DFT results

HfO5Y2 (space group Cm)
functional: HSE06 hybrid DFT
volume of the unit cell: 427.5 Å³
number of formula units Z: 4

As2Cu3K3 (space group R-3m)
functional: DFT (PBE)
volume of the unit cell (hexagonal axes): 609.8 Å³
number of formula units Z: 3

C8La8NiZn7 (space group Cm)
functional: r2SCAN meta-GGA
volume of the unit cell: 958.6 Å³
number of formula units Z: 2

Na2UTe2O10 (space group C2/m)
functional: r2SCAN+rVV10
volume of the unit cell (Z = 2): 408.0 Å³

AlLiO2 (space group P63mc)
functional: HSE06 hybrid DFT
volume of the unit cell (8 atoms): 64.64 Å³

Bi3IO4 (space group P4/mmm)
functional: r2SCAN meta-GGA
volume of the unit cell (8 atoms): 154.7 Å³

Cl6Cs2KMo (space group Fm-3m)
functional: r2SCAN+U+rVV10
volume of the unit cell (Z = 4): 1244 Å³

Co2HfV (space group P4/mmm)
functional: PET-OMat-S (machine-learned potential)
volume of the unit cell: 56.28 Å³
number of atoms in the cell: 4